First-principles data

formula, symmetry, method, result
ordered Sn₀.₅Ge₀.₅Se₂, C2/m, LDA, unit cell volume 277.7 Å³; number of atoms in the cell 12
LuCuTe2, P3m1, r²SCAN+rVV10, cell volume 107.4 Å³; number of atoms in the cell 4
intermetallic CoNiCu₃Al₅, P4mm, r2SCAN, unit-cell volume (Z = 1) 123.5 Å³
Pd2CuIn3, P4/mmm, r2SCAN, cell volume V 103.3 Å³; number of formula units Z 1; volume per atom 17.21 Å³
Mo2CrN3, R32, PET-OMat-S (machine-learned potential), "unit cell volume (hexagonal axes, Z = 6) 341.4 Å³"
SnPb₂SeTe₂, P3m1, HSE06, unit cell volume 191.9 Å³; number of formula units Z 1; volume per atom 31.98 Å³
In₂TeS₄, C2/m, PET-OMat-S+D3(BJ) (machine-learned potential), unit cell volume 355.6 Å³; number of atoms in the cell 14
MoCuAl4, I4/mmm, r2SCAN, volume of the unit cell 210.1 Å³; number of formula units Z 2